Calculated properties

At the r²SCAN level, Hf<sub>3</sub>Mn<sub>2</sub>Si<sub>4</sub> [No. 12] shows a shortest Mn–Si bond length of 2.32 Å and a shortest Hf–Si bond length of 2.68 Å.
According to r2SCAN+rVV10, K<sub>4</sub>TlNp<sub>3</sub>Se<sub>8</sub> [No. 166] has a DOS at the Fermi level (SOC included) of 0.46 per eV per atom.
According to r2SCANh, ordered In<sub>0.4</sub>Al<sub>0.6</sub>As [No. 5] has a formation enthalpy of -0.56 eV/atom.
According to r²SCAN, the (0001) surface of Ca3Cu2Al7 [R-3m] has an adsorption energy of intact H<sub>2</sub> (r²SCAN) of -0.09 eV.
At the r²SCAN level, Sc<sub>4</sub>IrAl<sub>12</sub> [No. 229] shows a real part of the relative permittivity at 633 nm of 1.8 and an ε<sub>2</sub> at 633 nm of 27.
At the PET-OMAD-S (machine-learned potential) level, ZrAuSn [Pnma] shows a Voigt–Reuss–Hill shear modulus of 41.07 GPa, a Hill Young's modulus E<sub>H</sub> of 110.9 GPa, a ν<sub>H</sub> of 0.350, an isotropic aggregate V<sub>P</sub> of 3.985 km/s, a transverse elastic wave velocity in the polycrystal of 1.914 km/s and a Debye temperature Θ<sub>D</sub> from the average sound velocity of 235.7 K.
According to r2SCAN+U shifted to the HSE06 gap, Rb<sub>2</sub>NaCeBr<sub>6</sub> [No. 14] has a refractive index in the long-wavelength limit of 1.62, an electronic part of the relative permittivity (ε<sub>el</sub>) of 2.61, an optical constant n at 589 nm of 1.63, a zero-frequency electronic birefringence Δn(0) of 0.004, a birefringence at a wavelength of 589 nm of 0.004 and a V-number of 51.
According to r2SCAN with spin–orbit coupling, CuMnPdO<sub>4</sub> [No. 74] has an orbital magnetic moment of manganese with spins along the b axis of -0.002 μB.
According to HSE06+D3, a 2D form of Zr<sub>2</sub>TiS<sub>6</sub> [No. 12] (1 layer) has an energy of cleavage of 0.25 J/m2.
At the HSE level, CuMg<sub>2</sub>AlSe<sub>4</sub> [No. 121] shows a calculated energy band gap of 2.72 eV.
According to r²SCAN, RbHo(SeO<sub>4</sub>)<sub>2</sub> [No. 147] has an atomic volume of 17.7 Å³/atom.
According to r²SCAN, CaZrSe<sub>2</sub> [No. 166] has a bulk modulus of 79 GPa.
At the r²SCAN level, ScZr<sub>3</sub>Ti<sub>2</sub> [No. 189] (remark: metallic, and in good metals electrons carry most of the heat) shows a bulk-to-shear modulus ratio of 2.26, a v<sub>l</sub> of 5.08 km/s, a transverse sound velocity of 2.68 km/s, an average sound velocity of 3.00 km/s, a Debye temp. of 319 K and a κ<sub>L</sub>,min of 0.74 W/(m K).
According to r2SCAN+rVV10, K2MoO2S2 [C2/c] (at 300 K) has a cutoff frequency for 50% of the phonon heat transport of 41 cm⁻¹ and a cutoff frequency for 90% of the phonon heat transport of 110 cm⁻¹.
At the r²SCAN level, ordered ZrGe<sub>0.5</sub>Si<sub>1.5</sub> [No. 59] shows a bulk modulus of 127 GPa.
According to BLYP, Mg<sub>3</sub>Ta<sub>2</sub>O<sub>8</sub> [No. 166] has a conduction-band effective mass of 0.47 m_e.
According to r²SCAN, the S<sub>P</sub>-Si<sub>In</sub> associate in zinc-blende InP has a complex binding energy (positive means attraction) for S<sub>P</sub><sup>+</sup> + Si<sub>In</sub><sup>+</sup> → (S<sub>P</sub>-Si<sub>In</sub>)<sup>2+</sup> of -0.62 eV.
At the r2SCAN with HSE06 band edges level, Ge vacancy in GeTa2O6 [Cc] (in the growth that favours it most) shows an E<sub>form</sub> at the VBM (q = +2) of 1.24 eV, an E<sub>form</sub> at the VBM (q = 0) of 2.61 eV, an E<sub>form</sub> at the VBM (q = -1) of 3.09 eV and an E<sub>form</sub> at the VBM (q = -2) of 4.32 eV.
According to r2SCAN+rVV10, lanthanum copper oxysulfide (102)/silicon (100) has a shortest interatomic distance across the interface of 1.68 Å and an interface dipole Δ of -1.53 eV.
At the MS-PBEl level, Pd3Sb [Pm-3m] shows an atomic volume of 16.0 Å³/atom.
According to HSE06 with spin–orbit coupling, Ba<sub>2</sub>TiSe<sub>3</sub>S [No. 71] has an intrinsic σ/τ at room temperature of 0.0026 ×10¹⁸ per Ω m s, an intrinsic σ/τ at 600 K of 0.26 ×10¹⁸ per Ω m s and an intrinsic σ/τ at 900 K of 1.5 ×10¹⁸ per Ω m s.
At the r²SCAN level, Rb3Sr(PO4)2 [C2/m] shows a calculated minimum direct energy gap of 0.60 eV.
At the r²SCAN level, Ag<sub>4</sub>MgO<sub>6</sub> [No. 166] shows an in-plane (ab) electron effective mass of 1.1 m_e and an electron effective mass along the c axis of 1.9 m_e.
According to r²SCAN, D022 Pd<sub>3</sub>In (+2.4% shear strain between [100] and [001]) has a reflectivity at 589 nm of 62.67 %, an optical constant n at 589 nm of 2.405, an extinction coefficient κ (λ = 589 nm) of 3.765, an optical constant n at 193 nm of 1.348 and an extinction coefficient κ (λ = 193 nm) of 1.422.
At the r2SCAN+rVV10 level, Ca3EuBr8 [R-3m] shows a m<sub>h</sub>* (ab plane) of 10 m_e.
According to r²SCAN, Al<sub>2</sub>SnO<sub>5</sub> [No. 10] has a mass density of 4.02 g/cm^3, a decomposition energy ΔE<sub>d</sub> (compound minus competing phases) of 99 meV/atom and an E<sub>coh</sub> of 5.73 eV/atom.
According to r²SCAN, Ru<sub>2</sub>Si deposited on aluminum antimonide (001) has an interfacial energy of 1.19 J/m2.
According to r2SCAN+U shifted to the HSE06 gap, BaSmFe2O5 [P4/mmm] (remark: 4f levels left out) has a calculated absorption edge offset above E<sub>g</sub> of 0.08 eV.
At the r²SCAN level, CaLa3N4 [Pm-3m] shows a C<sub>abs</sub>/V of a small sphere in water (400–700 nm) of 12 μm²/μm³ and a C<sub>abs</sub>/V of a small sphere in water (700–1350 nm) of 18 μm²/μm³.
According to r²SCAN, MoCrIr6 [P-6m2] has an elastic stiffness C11 of 626 GPa, an elastic stiffness C12 of 198 GPa, an elastic stiffness C13 of 184 GPa, an elastic stiffness C33 of 642 GPa and an elastic stiffness C44 of 146 GPa.
According to r2SCAN+rVV10 with HSE06 band edges, Rh(001) on MoO3(100) (molybdite structure) has an n-type SBH of 0.39 eV.
At the r2SCAN with HSE06 band edges level, a N<sub>i</sub> center in Sr(SCN)<sub>2</sub> [No. 15] (in equilibrium with the phases into which the crystal would decompose) shows an E<sub>form</sub> at the VBM (q = +3) of 3.18 eV, an E<sub>form</sub> at the VBM (q = +2) of 2.45 eV, an E<sub>form</sub> at the VBM (q = +1) of 2.26 eV and an E<sub>form</sub> at the VBM (q = -2) of 8.74 eV.